DFT results

Ti5AlSb2 (I4/mcm) was studied in DFT-r2SCAN, where its mean imaginary part of the interband dielectric function from 800 to 2500 nm equals 37. Within r2SCAN+U, NiNpO6Y (P-31c) is found to have an energy above hull (E_hull) of 67 meV atom⁻¹ and a crystal density of 6.76 g/cc.